Calculated properties

Task: estimate the r²SCAN result for Al₂Zn₂YCa (P-3m1).
Answer: reflectance (450 nm) 47 %, reflectance (550 nm) 48 %, reflectance (633 nm) 52 % and reflectance (650 nm) 53 %

Q: What does r2SCAN shifted to the HSE06 gap give for KErW2O8 (C2/c)?
A: The refractive index at long wavelengths is 2.06, the electronic permittivity is 4.24, the refractive index at 589 nm is 2.11, the birefringence at long wavelengths is 0.049, the birefringence at 589 nm is 0.052 and the Abbe number is 31.